DFT results

Compound  Symmetry  Method  Result
Sn3GaY4  Pmm2  DFT (r2SCAN)  density of states at the Fermi level with spin-orbit coupling 0.56 per eV per atom
ZrCe3K3S8  R-3m  r²SCAN+rVV10  magnetization M 0.07 μB per atom
Ta2NiSi2  P4/mbm  hybrid DFT (HSE06)  theoretical band gap 0.00 eV
AuY4Se2S  P2/m  DFT (r2SCAN)  unscreened intraband plasma energy 2.96 eV; minimum unscreened plasma energy over polarizations 2.50 eV; lowest plasmon excitation energy 12.69 eV; fraction of incident sunlight absorbed by an opaque specimen 54 %; fraction of daylight transmitted by a 10-nm-thick film 48 %; hyperbolic window width 0.00 eV
Ga2Sr3Si  Pnma  DFT (r2SCAN)  ⟨V_Bader⟩(Sr) 23.4 Å³; ⟨V_Bader⟩(Ga) 40.8 Å³; ⟨V_Bader⟩(Si) 30.9 Å³
Ga5P4Sb  Cm  DFT (LDA)  average electron effective mass 0.24 m0
AlCaGe2  P-3m1  DFT (r2SCAN)  average interband ε₂ between 800 and 2500 nm 3.8
MnBeSi2O6  C2/c  r²SCAN+U  size of the Mn NMR quadrupolar coupling CQ 53.9 MHz; highest ν_NQR(Mn) 15.6 MHz; EFG tensor eigenvalue Vzz for Si -2.24 ×10²¹ V/m²; silicon electric field gradient (EFG) asymmetry parameter 0.60